First-principles data

| Formula | Functional | Remark | n at 1550 nm |
|---|---|---|---|
| amorphous Se0.62Sb0.16Ge0.15Sn0.07 | r2SCAN with HSE06's shift | a learned potential made the glass | 2.895 |
| amorphous Te0.76Sb0.17Ge0.07 | r2SCAN with HSE06's shift | a learned potential made the glass | 4.952 |
| amorphous Te0.8Ge0.11Sn0.09 | r2SCAN with HSE06's shift | a learned potential made the glass | 4.834 |
| amorphous As0.32S0.28Te0.21Ge0.19 | r2SCAN with HSE06's shift | a learned potential made the glass | 3.191 |
| amorphous S0.56Sb0.44 | r2SCAN with HSE06's shift | a learned potential made the glass | 2.965 |
| amorphous Se0.56Sb0.33In0.11 | r2SCAN with HSE06's shift | a learned potential made the glass | 3.496 |
| amorphous Se0.94In0.06 | r2SCAN with HSE06's shift | a learned potential made the glass | 2.732 |
| amorphous Se0.43As0.27Ge0.15Te0.15 | r2SCAN with HSE06's shift | a learned potential made the glass | 2.970 |
| amorphous As22Sb21Ge20Te37 | r2SCAN with HSE06's shift | a learned potential made the glass | 4.805 |
| amorphous Te0.32Se0.31Ge0.23Sn0.14 | r2SCAN with HSE06's shift | a learned potential made the glass | 3.808 |
| amorphous Sb35As15Te50 | r2SCAN with HSE06's shift | a learned potential made the glass | 4.949 |
| amorphous Se0.58Ge0.37Sb0.05 | r2SCAN with HSE06's shift | a learned potential made the glass | 2.961 |
| amorphous Te0.56As0.44 | r2SCAN with HSE06's shift | a learned potential made the glass | 4.513 |